Simulation summary

Ge2Si [P-3m1, no. 164]; GGA-PBEsol; volume of the conventional unit cell (Z = 2) 130.7 Å³
TaV3O10 [P1, no. 1]; GGA-PBEsol; volume of the conventional unit cell (Z = 1) 150.6 Å³
InPb2Bi [P4/mmm, no. 123]; r2SCAN+rVV10; volume of the conventional unit cell (Z = 1) 119.4 Å³
LaPt [P63/mmc, no. 194]; BEEF-vdW; volume of the conventional unit cell (4 atoms) 110.2 Å³
TiSnSe4 [Imm2, no. 44]; r2SCAN+rVV10; volume of the conventional unit cell 301.7 Å³; number of atoms in the cell 12
NiAgCuAl4 [Pm, no. 6]; HSE; volume of the conventional unit cell (14 atoms) 202.5 Å³
Ga6NPSb4 [Pmm2]; SOGGA; volume of the conventional unit cell (12 atoms) 278.0 Å³; volume per atom 23.17 Å³
KGdMnSe3 [Cmcm]; r2SCAN+rVV10; volume of the conventional unit cell 664.6 Å³; number of atoms in the cell 24; volume per atom 27.69 Å³